First-principles data

When Ir1 Rh1 Si2 Zn4 (space group P-6m2, No. 187) is calculated with r2SCAN, the wavelength at the reflectance minimum is 540 nm and the reflectivity at the dip wavelength is 40 %.

We ran r²SCAN+U on Ag2 Cr1 F8 Ga1 (space group Cmmm, No. 65) and found that its mean Bader charge on silver atoms is 0.83 e, its mean Bader charge on gallium atoms is 2.19 e, its mean Bader charge on chromium atoms is 2.05 e and its mean Bader charge on fluorine atoms is -0.74 e.

When Ca3Ni4Sn4 (space group I-43m) is calculated with r2SCAN, the closest Ni–Sn contact distance is 2.45 Å and the closest Ca–Sn contact distance is 3.18 Å.

When Cu2HfTe3 (space group C2/m) (at 300 K) is calculated with r2SCAN, the lattice thermal conductivity κL in the a direction is 2.1 W m⁻¹ K⁻¹, the κL,b is 3.5 W m⁻¹ K⁻¹ and the lattice thermal conductivity along [001] is 1.6 W m⁻¹ K⁻¹.

When Dy4 Ga12 Pd1 (space group Im-3m, No. 229) is calculated with r2SCAN, the imaginary part of the dielectric constant due to interband transitions at 3 eV is 17 and the imaginary part of the dielectric constant due to interband transitions at 5 eV is 7.7.

We ran r²SCAN+rVV10 on Fm-3m LaBi(100) on I4/mmm NbPd3(101) and found that its work of separation W_sep is 2.23 J/m2, its smallest cross-interface atomic separation is 2.71 Å and its work function of LaBi minus that of NbPd3 is -0.74 eV.

When B4 Mo3 Sc1 (space group Amm2, No. 38) is calculated with r2SCAN, the optical reflectivity R at 450 nm is 49 %, the optical reflectivity R at 550 nm is 52 %, the optical reflectivity R at 633 nm is 59 % and the optical reflectivity R at 650 nm is 59 %.

When F6 K2 Th1 (space group P-62m, No. 189) is calculated with r2SCAN, the shear modulus G is 22.0 GPa, the E is 57.5 GPa, the negative ratio of transverse to axial strain is 0.31, the mass density is 4.95 g cm⁻³, the K is 49.0 GPa and the universal anisotropic index is 0.87. In experiments on it, the density is 4910 kg/m³ (hexagonal).

We ran r2SCAN on Cu1 Pd6 Pt2 (space group C2/m, No. 12) and found that its 4d orbital population per Pd atom (occupied states) is 9.3, its band center ε_4d − EF of occupied Pd states is -2.55 eV, its 5d orbital population per Pt atom (occupied states) is 8.9, its band center ε_5d − EF of occupied Pt states is -3.05 eV, its 3d orbital population per Cu atom (occupied states) is 9.8 and its band center ε_3d − EF of occupied Cu states is -1.96 eV.

We ran r²SCAN+rVV10 on the 237Np nuclear gamma resonance (NGR) spectrum of Cs2 Mn1 Np2 S6 (space group C2/m, No. 12) and found that its isomeric shift of Np referred to NpAl2 is -4 mm/s.

We ran r²SCAN+rVV10 on La4BiSb2As (space group P2/m) and found that its mean Bader basin volume V_Bader of La is 24.3 Å^3, its mean Bader basin volume V_Bader of Bi is 45.0 Å^3, its mean Bader basin volume V_Bader of Sb is 44.7 Å^3 and its mean Bader basin volume V_Bader of As is 39.0 Å^3.

We ran HSE06 on pre-perovskite lead(II) titanate (110) (Pb-terminated, with O beneath, from the bulk band edges) and found that its valence band maximum below the vacuum level is 5.57 eV. When PbTiO3 (P4mm) is measured, the surface ionisation energy is 6.9 eV (valence band maximum relative to vacuum).

We ran HSE06 on Bi2 Ca5 S6 Te2 (space group P-3m1, No. 164) and found that its calculated band-gap energy is 2.05 eV.

When Ni1 O8 S2 (space group C2/m, No. 12) is calculated with r²SCAN+U+rVV10 shifted to the HSE06 gap, the index of refraction at 589 nm for light polarized 40° from the c-axis is 2.89, the b-axis refractive index at 589 nm is 2.08 and the n(589 nm) at 31° from the a axis is 2.53.

We ran r2SCAN on N1 Pd1 Sr2 Zn1 (space group P21/m, No. 11) and found that its unscreened Drude ħω_p is 3.28 eV, its smallest eigenvalue of the unscreened plasma frequency tensor is 1.61 eV, its lowest bulk plasmon energy is 9.76 eV, its solar absorptance of an opaque sample is 58 %, its luminous transmittance T_lum for a 10 nm thin film is 39 % and its spectral extent of optical hyperbolicity is 0.67 eV.

When Li(i) in Cs1 H5 N2 (space group Pnma, No. 62) (in equilibrium with the competing phases the host would decompose into) is calculated with r²SCAN with HSE06 band edges, the energy of formation for net charge +1 with the electron chemical potential at the VBM is -1.60 eV and the energy of formation for net charge 0 with the electron chemical potential at the VBM is 2.20 eV.

When As2 Se3 Si3 (space group Cmc21, No. 36) is calculated with r²SCAN+rVV10, the net magnetic moment μ is 0.00 μB per atom.

When Fe1 Ge2 Nb1 (space group P4/nmm, No. 129) is calculated with r2SCAN, the d ln M/d ln V is 0.44 and the K is 154 GPa.

We ran r2SCAN on SrHfAs2 (space group R-3m) and found that its unscreened Drude ħω_p is 1.74 eV, its smallest eigenvalue of the unscreened plasma frequency tensor is 1.46 eV, its lowest bulk plasmon energy is 15.18 eV, its solar absorptance of an opaque sample is 59 %, its luminous transmittance T_lum for a 10 nm thin film is 36 % and its spectral extent of optical hyperbolicity is 0.00 eV.

When KErIn2I6 (space group R3) is calculated with r²SCAN+rVV10, the closest Er–I contact distance is 2.98 Å, the closest K–I contact distance is 3.38 Å and the closest In–I contact distance is 3.43 Å.

We ran r²SCAN with HSE06 band edges on N(i) in C1 Ca4 N4 (space group Pnma, No. 62) and found that its (2+/+) CTL above the VBM is 0.26 eV, its (2+/+) CTL below the CBM is 2.52 eV, its (+/0) CTL above the VBM is 1.01 eV, its (+/0) CTL below the CBM is 1.77 eV, its (0/-) CTL above the VBM is 1.77 eV and its (0/-) CTL below the CBM is 1.01 eV.

When the (011) surface of BiAsS4 (space group P21) is calculated with r²SCAN+rVV10, the surface energy σ is 0.22 J/m2.

When La6 O4 Pb1 Sn1 (space group Cmmm, No. 65) is calculated with r2SCAN, the cell volume per atom is 23.9 Å3/atom.

We ran r2SCAN on amorphous B–Si–Al–O–N (17.7 at.% B, 16.9 at.% Si, 7.6 at.% Al, 30.1 at.% O and 27.8 at.% N) (remark: a learned potential made the glass) and found that its static k value is 5.902.

When Ge2 Pd2 Sr1 (001) (space group I4/mmm, No. 139) (Sr-terminated, with Ge beneath and, on the other side, Ge-terminated, with 2 Pd beneath) is calculated with r2SCAN, the mean specific surface energy is 1.00 J/m2 and the mean direction-averaged surface stress (tensile positive) is 0.3 N/m.

When Sn1 Ti5 (space group Cmmm, No. 65) is calculated with r2SCAN, the shortest Ti–Ti distance is 2.84 Å and the closest Ti–Sn contact distance is 2.86 Å.

We ran r2SCAN on the (110) surface of Sr3VO6 (space group Cmc21) (ending in O over Sr and O, from the bulk band edges) and found that its surface electron affinity is 3.52 eV.

When Co(Ga) in Be2 Cu1 Ga1 S4 (space group I-42m, No. 121) is calculated with r²SCAN, against HSE06's band edges, the acceptor charge transition level referenced to the VBM is 1.02 eV and the energy separation between the deepest defect level and the nearest band edge is 1.02 eV.

When B4 Ir3 Rh3 Sc2 (space group P2/m, No. 10) is calculated with PBEsol, the density of states N(E) averaged over approximately EF ± 0.4 eV is 0.421 states/eV per atom.

When Cd1 Ga1 Mn2 (space group P4/mmm, No. 123) is calculated with PBEsol, the lowest q = 0 optical phonon frequency ν_opt (minus sign if imaginary) is 123.7 cm⁻¹.

When Fe1 Hf4 S8 (space group F-43m, No. 216) (wavelength: 555, thickness: 200) is calculated with r²SCAN+rVV10, from the optical spectrum, the conduction-electron plasma energy is 1.69 eV.

When Ag1 Ca1 Zn2 (space group R3m, No. 160) is calculated with LDA, the basal-plane ρλ is 9.153 10⁻¹⁶ Ω m² and the out-of-plane (c-axis) ρλ product is 13.10 10⁻¹⁶ Ω m².